Computed values

We ran DFT-LDA on γ-TiAl in P4/mmm (at 2 GPa) and found that its lowest optical phonon frequency at Γ (imaginary shown as negative) is 280.2 cm⁻¹.
When GaInAsSb in R3m is calculated with PET-OMAD-S (machine-learned potential), the lowest optical phonon frequency at Γ (imaginary shown as negative) is 39.85 cm⁻¹.
We ran DFT (PBEsol) on antifluorite lithium telluride in Fm-3m (+1.2% uniaxial deformation along [111]) and found that its lowest optical phonon frequency at Γ (imaginary shown as negative) is 248.7 cm⁻¹, its lattice thermal conductivity at 300 K, averaged over x, y and z is 7.923 W/(m·K), its lattice thermal conductivity perpendicular to the c axis at 300 K is 7.923 W/(m·K), its lattice contribution to the c-axis thermal conductivity at 300 K is 7.923 W/(m·K) and its isotopically pure lattice thermal conductivity κ_pure at 300 K, averaged over x, y and z is 8.542 W/(m·K).
When SrFCl in F-43m is calculated with DFT (PBE), the lowest optical phonon frequency at Γ (imaginary shown as negative) is 101.0 cm⁻¹.
When rhombohedral YOF in R-3m (at 2.5 GPa) is calculated with SevenNet-0 (machine-learned potential), the lowest optical phonon frequency at Γ (imaginary shown as negative) is 128.5 cm⁻¹.
When antifluorite Mg2Sn in Fm-3m is calculated with SCAN, the lowest optical phonon frequency at Γ (imaginary shown as negative) is 190.2 cm⁻¹.
We ran DFT (PBEsol) on Zr2NbCN2 in P-3m1 and found that its lowest optical phonon frequency at Γ (imaginary shown as negative) is 142.6 cm⁻¹.
We ran PET-OMat-S (machine-learned potential) on rocksalt lanthanum monoselenide ((001)-plane biaxial strain: +1.5%, cell clamped out of plane) and found that its lowest optical phonon frequency at Γ (imaginary shown as negative) is 161.2 cm⁻¹.